Computed values

Q: What does r²SCAN+rVV10 give for Y2AgGe in Amm2, #38?
A: The unit cell volume (8 atoms) is 191.0 Å³.

Task: estimate the DFT-r2SCAN result for CdIn2SiO6 in R3, #146.
Answer: unit cell volume (hexagonal axes) 343.4 Å³ and number of atoms in the cell 30

Q: What does DFT-r2SCAN give for Ta2NbWSe6 in R3 (remark: doubtful: it relaxed to a cell whose proportions differ from the given one's by over 8%)?
A: The volume of the unit cell (hexagonal axes) is 616.7 Å³ and the number of atoms in the cell is 30.

Task: estimate the DFT-PBEsol result for BaSn2 in P6/mmm, #191.
Answer: volume of the unit cell (Z = 1) 102.7 Å³

Task: estimate the DFT-r2SCAN result for Bi3SbO7 in C2221, #20.
Answer: volume of the unit cell (44 atoms) 650.8 Å³

Q: What does MACE-MPA-0 (machine-learned potential) give for LiNO2 in Imm2, #44?
A: The volume of the unit cell (Z = 2) is 85.68 Å³.

Q: What does DFT-r2SCAN give for HoZrCo4 in F-43m, #216?
A: The unit cell volume is 345.4 Å³ and the number of formula units Z is 4.

Task: estimate the DFT-r2SCAN result for Al2WN3 in P3m1.
Answer: cell volume V (6 atoms) 62.82 Å³

Task: estimate the DFT-r2SCAN result for In2AlN2 in P21/c, #14.
Answer: cell volume V (80 atoms) 1299 Å³ and volume per atom 16.24 Å³

Task: estimate the r²SCAN+rVV10 result for K2NaI3 in Immm.
Answer: unit cell volume 474.5 Å³ and number of formula units Z 2

Q: What does DFT-r2SCAN give for Ba2Pt3Zn14 in R-3m, #166?
A: The unit cell volume (hexagonal axes) is 999.2 Å³, the number of atoms in the cell is 57 and the volume per atom is 17.53 Å³.

Task: estimate the DFT-r2SCAN result for CsNaCrN2 in C2/m.
Answer: cell volume V 367.2 Å³ and number of formula units Z 4

Task: estimate the DFT-r2SCAN result for Hf3Pb in Pm-3n, #223.
Answer: unit-cell volume (8 atoms) 176.5 Å³

Q: What does SevenNet-l3i5 (machine-learned potential) give for Mn2Bi in P4/nmm (remark: not the ground state)?
A: The unit cell volume (Z = 2) is 112.6 Å³.

Q: What does PET-OMat-S (machine-learned potential) give for NbW2O8 in Amm2?
A: The unit cell volume (Z = 2) is 270.4 Å³ and the volume per atom is 12.29 Å³.

Task: estimate the r²SCAN+rVV10 result for CsSn15Te15F in P1, #1.
Answer: cell volume 1055 Å³ and number of formula units Z 1